Formula  Space group  Theory  Result
Nb₂PtSi₂  Immm, #71  HISS  unit-cell volume 149.9 Å³; number of atoms in the cell 10; volume per atom 14.99 Å³
Cs₂Sr₂PBi  P4mm, #99  vdW-DF3-opt1  unit cell volume 252.7 Å³; number of atoms in the cell 6
Li₂TeSeO₆F₂  Cm, #8  SevenNet-l3i5+D3(BJ) (machine-learned potential)  volume of the unit cell (24 atoms) 337.9 Å³
TlTe (thallium monotelluride)  Fm-3m, #225  r2SCAN meta-GGA  conventional cell volume (Z = 4) 260.6 Å³; volume per atom 32.58 Å³
C₄S₆  P2₁/c, #14  r2SCAN+D4  conventional cell volume (20 atoms) 385.8 Å³
BiMnRhSe₄  Pnma, #62  r2SCAN+rVV10  unit cell volume 614.3 Å³; number of atoms in the cell 28
Mg3Sn2S2Te3  R3m  r2SCAN meta-GGA  unit-cell volume (hexagonal axes, Z = 3) 761.8 Å³
Al₄SbP₃  P-43m, #215  r2SCAN meta-GGA  unit cell volume 180.4 Å³; number of formula units Z 1
TaGeP  P4/nmm, #129  HSE06 hybrid DFT  unit cell volume 94.63 Å³; number of atoms in the cell 6
TlBrF₄  P2₁/c, #14  r2SCAN+rVV10  cell volume V 207.6 Å³; number of atoms in the cell 12
Ag4SnSe4  Cmcm  r2SCAN+rVV10  volume of the conventional unit cell (Z = 4) 905.4 Å³
NaN₃ (sodium azide)  R-3m, #166  TPSS  cell volume (hexagonal axes, Z = 3) 184.6 Å³